When FeVO₄ (iron(III) vanadate) (C2/m) is calculated with DFT (PBEsol) (remark: not the ground state; doubtful), the volume of the conventional unit cell (Z = 4) is 266.9 Å³ and the volume per atom is 11.12 Å³.
When Bi₃AsSe₃Te₃ (R3m) is calculated with r2SCAN+D3(BJ), the volume of the unit cell (hexagonal axes) is 902.9 Å³ and the number of atoms in the cell is 30.
When C14H13N5O5 (P-1) is calculated with r2SCAN+rVV10, the unit-cell volume is 704.5 Å³, the number of formula units Z is 2 and the volume per atom is 9.520 Å³.
We ran r2SCAN meta-GGA on CdZnGeSe₄ (I4̄) and found that its volume of the unit cell is 372.0 Å³, its number of atoms in the cell is 14 and its volume per atom is 26.57 Å³.
When CaGe2 (Cmmm) is calculated with DFT (PBE), the unit cell volume (6 atoms) is 142.6 Å³.
When Ag3Cu7 (P4/mmm) is calculated with PET-MAD-S 1.6 (machine-learned potential), the volume of the unit cell is 132.3 Å³ and the number of formula units Z is 1.
We ran PET-OMAD-S (machine-learned potential) on Au₂PbP₂ (gold lead phosphide) (Cmcm) and found that its unit-cell volume (20 atoms) is 412.7 Å³ and its volume per atom is 20.63 Å³.
We ran PET-MAD-S 1.6 (machine-learned potential) on ordered Cs₀.₅K₀.₅CdAs₀.₂₅P₀.₇₅ (Cm) and found that its cell volume (24 atoms) is 737.2 Å³ and its volume per atom is 30.71 Å³.
We ran r2SCAN meta-GGA on Mg2NiO3 (P-3m1) and found that its cell volume (6 atoms) is 55.24 Å³.
We ran r2SCAN meta-GGA on Ti3WC4 (Pm-3m) and found that its unit cell volume (Z = 1) is 80.80 Å³ and its volume per atom is 10.10 Å³.
When 2H-Si₀.₅Ge₀.₅ is calculated with DFT (PBE), the unit cell volume (4 atoms) is 87.58 Å³.
We ran DFT (PBEsol) on Zn4SeS3 (P-43m) and found that its cell volume is 160.0 Å³ and its number of atoms in the cell is 8.